triclinic C17H13ClCuN4O4 [P-1] was studied in r²SCAN+rVV10, where its absolute value of the nuclear quadrupole coupling constant of chlorine equals 8.91 MHz and its maximum chlorine nuclear quadrupole resonance (NQR) frequency equals 4.78 MHz.